First-principles data

Compound, Symmetry, Method, p-type doping limit relative to the valence band maximum [eV], CBM energy minus n-type Fermi-level pinning energy [eV]
rhombohedral beryllium tin oxide Be2SnO4, R-3, "the study of doping limits (r²SCAN, against HSE06's band edges)", 1.18, 0.12
tetragonal cadmium beryllium sulfide CdBeS2, I-42d, "the study of doping limits (r²SCAN, against HSE06's band edges)", -0.13, 0.43